Computed values

## Rb2Te3 [Pnma], O_{Te}, crystallographic site 4c, frac. coords. [0.24, 0.25, 0.78]
r2SCAN+rVV10 with HSE06 band edges results
remark: further charges may be stable
unpaired-electron count n_unp at a net charge of +1: 1
unpaired-electron count n_unp at a net charge of 0: 0.00
unpaired-electron count n_unp at a net charge of -2: 0.00

## PtSrF5 [C2/c]
r²SCAN results
interband contribution to ε2 at 3 eV: 0.04
interband contribution to ε2 at 5 eV: 0.13

## In2CdCu2Se5 [Cm], temperature: 300 K
r2SCAN+rVV10 results
κL: 4.5 W m⁻¹ K⁻¹
isotopically pure κph: 4.5 W m⁻¹ K⁻¹
lattice thermal conductivity of a polycrystal with 100 nm grains: 2.1 W m⁻¹ K⁻¹
lattice heat diffusivity: 2.8 mm²/s
constant-volume volumetric heat capacity ρc_v: 1.59 MJ/(m³ K)
heat-capacity-weighted mean anharmonic linewidth relative to frequency (%): 3.7

## Ta(100) (Im-3m)/Cu(100) (Fm-3m) interface, lattice match 3
r2SCAN+rVV10 results
work of separation (WoS): 3.45 J/m²
shortest interatomic distance across the interface: 2.50 Å
V_CPD: -0.799 eV

## Zr2HfS5Te [P1]
r2SCAN+D3(BJ) results
hole eff. mass (directional harmonic avg.): 0.470 m₀

## Sc3HfCu4 [R-3m]
r²SCAN results
absorption cross section per unit volume of a small sphere in water from 400 to 700 nm: 24 μm²/μm³
absorption cross section per unit volume of a small sphere in water from 700 to 1350 nm: 9.0 μm²/μm³

## Rh6ScGeP3 [P-6]
r²SCAN results
ħω_p (intraband, unscreened): 2.20 eV
lowest unscreened intraband plasma energy over electric-field directions: 1.66 eV
lowest-energy plasmon: 21.80 eV
solar-weighted absorptance of an optically thick sample: 47 %
daylight transmission at 10 nm thickness: 21 %
bandwidth of hyperbolic dispersion: 0.00 eV

## NiV3Nb2 [R-3m]
r²SCAN results
remark: metallic, and in good metals electrons carry most of the heat
B/G: 2.70
vl: 6.30 km s⁻¹
transverse speed of sound: 3.14 km s⁻¹
average sound speed v_avg: 3.52 km s⁻¹
ΘD: 430 K
theoretical minimum κL: 1.2 W m⁻¹ K⁻¹

## (101)-oriented SnLa3O2 surface [I4/mmm], terminated by half a plane of Sn, with La beneath
r²SCAN results
electron work function: 3.05 eV

## NpAgCsS3 [Cmcm]
r2SCAN+rVV10 results
EFG tensor eigenvalue Vzz for Cs: 7.36 ×10²¹ V/m²
electric field gradient asymmetry η at the cesium nucleus: 0.11
magnitude of e²qQ/h at the Cs site: 0.610 MHz
highest Cs NQR frequency: 0.131 MHz
EFG tensor eigenvalue Vzz for Ag: -3.92 ×10²¹ V/m²
electric field gradient asymmetry η at the silver nucleus: 0.53

## CdHg4TeSe4 [I-4m2], hole transport
r2SCAN+SOC results
remark: The undoped crystal's own electrons and holes change the coefficient by 10 μV/K or more up to 10¹⁹ per cm³ at 300 K, up to 10²⁰ at 600 K and up to 10²⁰ at 900 K, and the second set's often at heavier doping and lower temperature too. Those values, of which some even have their sign reversed, hang on the gap, and on giving electrons and holes the same relaxation time. r2SCAN can close a real gap
absolute Seebeck coefficient S(T = 600 K) at doping level N = 1e+18 cm⁻³: -64 uV/K
absolute Seebeck coefficient S(T = 600 K) at doping level N = 1e+19 cm⁻³: -23 uV/K
absolute Seebeck coefficient S(T = 600 K) at doping level N = 1e+20 cm⁻³: 155 uV/K
absolute Seebeck coefficient S(T = 600 K) at doping level N = 1e+21 cm⁻³: 74 uV/K

## Rh3CaO4 [Pm-3n]
r²SCAN results
remark: metallic, and in good metals electrons carry most of the heat
B/G: 2.95
vl: 6.44 km s⁻¹
transverse speed of sound: 3.11 km s⁻¹
average sound speed v_avg: 3.50 km s⁻¹
ΘD: 461 K
theoretical minimum κL: 1.4 W m⁻¹ K⁻¹